With DFT-r2SCAN, we obtain for glassy tantalum titanium niobium oxide (Ta0.58Ti0.3Nb0.12O2.35) (remark: a learned potential made the glass) an ε(0) of 21.934.
Calculations on amorphous Ge23Te48Se29 with r2SCAN+rVV10 (remark: a learned potential made the glass) yield a static permittivity ε_s of 20.0.
Calculations on glassy In-Si-O (cation ratio In:Si = 80:20) with DFT-r2SCAN (remark: a learned potential made the glass) yield an ε(0) of 14.602.
Calculations on glassy Se-Si-Te (25 at.% Si and 15 at.% Te, balance Se) with DFT-r2SCAN (remark: a learned potential made the glass) yield an ε(0) of 7.612.
With DFT-r2SCAN, we obtain for glassy hafnium zirconium tantalum aluminum oxide (Hf0.33Zr0.31Ta0.21Al0.15O2.03) (remark: a learned potential made the glass) an ε(0) of 19.514.
With DFT-r2SCAN, we obtain for glassy Zr-Nb-O (cation ratio Zr:Nb = 77:23) (remark: a learned potential made the glass) an ε(0) of 22.823.
With DFT-r2SCAN, we obtain for amorphous Hf30La30Al21Si19 oxide (remark: a learned potential made the glass) an ε(0) of 15.453.
With DFT-r2SCAN, we obtain for glassy titanium niobium zinc oxide (Ti0.71Nb0.19Zn0.1O1.995) (remark: a learned potential made the glass) an ε(0) of 28.189.
Calculations on glassy SiBON (30 at.% Si, 10 at.% B, 30 at.% O and 30 at.% N) with DFT-r2SCAN (remark: a learned potential made the glass) yield an ε(0) of 5.676.
With DFT-r2SCAN, we obtain for glassy Si-doped SnO2 (20 cation % Si) (remark: a learned potential made the glass) an ε(0) of 12.257.
Calculations on glassy HfAlON (23.3 at.% Hf, 13.7 at.% Al, 54.8 at.% O and 8.2 at.% N) with DFT-r2SCAN (remark: a learned potential made the glass) yield an ε(0) of 17.558.
With DFT-r2SCAN, we obtain for glassy silicon boron strontium oxide (Si0.62B0.32Sr0.06O1.78) (remark: a learned potential made the glass) an ε(0) of 4.393.
Calculations on glassy lanthanum barium zirconium oxide (La0.5Ba0.25Zr0.25O1.5) with DFT-r2SCAN (remark: a learned potential made the glass) yield an ε(0) of 22.4.
With DFT-r2SCAN, we obtain for amorphous Al76Ti24 oxide (remark: a learned potential made the glass) an ε(0) of 12.722.
Calculations on amorphous Al81Ta7Hf6La6 oxide with DFT-r2SCAN (remark: a learned potential made the glass) yield an ε(0) of 11.4.
Calculations on glassy silicon gallium oxide (Si0.61Ga0.39O1.805) with DFT-r2SCAN (remark: a learned potential made the glass) yield an ε(0) of 5.66.
With DFT-r2SCAN, we obtain for glassy AlYON (22.8 at.% Al, 21.9 at.% Y, 31.5 at.% O and 23.8 at.% N) (remark: a learned potential made the glass) an ε(0) of 15.561.
With DFT-r2SCAN, we obtain for glassy Se-Ge-Sb-Te (16 at.% Ge, 7 at.% Sb and 7 at.% Te, balance Se) (remark: a learned potential made the glass) an ε(0) of 11.174.
Calculations on amorphous Ge32Se63S5 with DFT-r2SCAN (remark: a learned potential made the glass) yield an ε(0) of 7.982.
Calculations on glassy silicon aluminum calcium titanium oxide (Si0.53Al0.29Ca0.13Ti0.05O1.725) with DFT-r2SCAN (remark: a learned potential made the glass) yield an ε(0) of 6.624.
With DFT-r2SCAN, we obtain for amorphous As28Ge17Se55 (remark: a learned potential made the glass) an ε(0) of 10.280.
With DFT-r2SCAN, we obtain for glassy Se-Ge (8 at.% Ge, balance Se) (remark: a learned potential made the glass) an ε(0) of 7.87.
Calculations on glassy S-Sb-As (32 at.% Sb and 28 at.% As, balance S) with DFT-r2SCAN (remark: a learned potential made the glass) yield an ε(0) of 18.957.
With DFT-r2SCAN, we obtain for glassy silicon aluminum zirconium oxide (Si0.68Al0.19Zr0.13O1.905) (remark: a learned potential made the glass) an ε(0) of 5.32.